DFT results

Formula	Space group	Method	Remark	Mean electron effective mass [m_e]
C8H12O4	P-1	HSE06+D3	doubtful	4.19